| Formula | Symmetry | Case | Functional | Result |
|---|---|---|---|---|
| BaGa | R3̄m | - | r2SCAN+rVV10 | electric field gradient (EFG) Vzz at barium nuclei -5.82 ×10²¹ V/m²; electric field gradient asymmetry η at the barium nucleus 0.00; magnitude of e²qQ/h at the Ba site 33.2 MHz; highest ν_NQR(Ba) 16.6 MHz; electric field gradient (EFG) Vzz at gallium nuclei 0.72 ×10²¹ V/m²; electric field gradient asymmetry η at the gallium nucleus 0.00 |
| SrAl₂SiO₃N₂(010) slab | P2₁2₁2₁ | outermost layer Sr, subsurface N (out of AlN), Al (out of AlN) and O, from the bulk band edges | DFT-HSE06 | E_vac − E_CBM 1.33 eV |